Calculated properties

orthorhombic Ga8Ge (Fmmm) by r2SCAN+rVV10 => conventional cell volume 643.7 Å³, number of formula units Z 4
tetragonal AcIr2Ga2 (P4/nmm) by r²SCAN => conventional cell volume 196.8 Å³, number of formula units Z 2
Bi2Te3 (Imm2) by vdW-DF-C09 => conventional cell volume (Z = 2) 347.0 Å³
tetragonal Fe2ZrGe2 (I4/mmm) by PET-OMat-S (machine-learned potential) => conventional cell volume (10 atoms) 149.7 Å³
tetragonal AgCuHgGeTe4 (I-4) by HSE06 => conventional cell volume (16 atoms) 488.3 Å³
hexagonal ZrC (P6_3mc) by PBEsol => conventional cell volume 256.0 Å³, number of formula units Z 8
Sr2TiVO6 (P4/mmm) by r2SCAN+U => conventional cell volume (Z = 1) 116.8 Å³
rhombohedral InGaS3 (R3c) by PET-OMat-S (machine-learned potential) => conventional cell volume (hexagonal axes, 30 atoms) 624.6 Å³, volume per atom 20.82 Å³
cubic LuAg2In (Fm-3m) by r2SCAN-L => conventional cell volume 328.5 Å³, number of atoms in the cell 16
Ba2PbWO6 (C2/m) by PBEsol => conventional cell volume 317.5 Å³, number of formula units Z 2
MoNi3Ge2Si2 (Pm) by PBE => conventional cell volume (Z = 1) 110.4 Å³, volume per atom 13.79 Å³
ZrTi4N5 (R-3m) by PET-OMat-S (machine-learned potential) => conventional cell volume (hexagonal axes) 303.5 Å³, number of formula units Z 3